Computed values

Crystal & Space group & Theory & Result \\
\hline
SnAgRbCl$_{6}$ & P312 & PBEsol+SOC & electron effective mass m* 0.92 mₑ \\
ZnSr$_{2}$SbO$_{6}$ & P2$_{1}$/c & r2SCAN & per-atom electron population of the occupied Zn(3d) states 9.9; band center ε_3d − E$_{F}$ of occupied Zn states -4.50 eV; per-atom electron population of the occupied Sb(5s) states 0.6; band center ε_5s − E$_{F}$ of occupied Sb states -7.71 eV; per-atom electron population of the occupied Sb(5p) states 1.0; band center ε_5p − E$_{F}$ of occupied Sb states -4.25 eV \\